DFT results

crystal & symmetry & theory & result \\
\hline
Bi3S4 & P21/m & r²SCAN & unit cell volume 390.3 Å³; number of atoms in the cell 14 \\
ScTe2 & Immm & r2SCAN+rVV10 & unit cell volume 324.0 Å³; number of formula units Z 4; volume per atom 27.00 Å³ \\
LuO4Ta & Cmcm & GGA-PBEsol & unit cell volume 371.5 Å³; number of formula units Z 4 \\
AuBrCs3 & Ama2 & rev-vdW-DF2 & unit cell volume (Z = 4) 1162 Å³ \\